Calculated properties

Compound  Symmetry  System  Functional  Result
tetragonal Cu5AgP  P4/mmm, #123  sheared by +4.5% between the [110] and [001] axes  DFT-PBEsol  reflectivity at 589 nm 62.44 %; refractive index at a wavelength of 589 nm 2.033; extinction coefficient at 589 nm 3.528; refractive index at a wavelength of 193 nm 1.208; extinction coefficient at 193 nm 1.679
GaAlO3  Pnma  on the lattice of ScAlO3  HSE06+BSE  reflectivity at 589 nm 12.03 %; refractive index at a wavelength of 589 nm 2.062
tetragonal Ti3Fe4In  P4/mmm, #123  -  DFT (r2SCAN)  reflectivity at 589 nm 55.22 %; refractive index at a wavelength of 589 nm 4.864; extinction coefficient at 589 nm 3.010; refractive index at a wavelength of 193 nm 1.083; extinction coefficient at 193 nm 2.304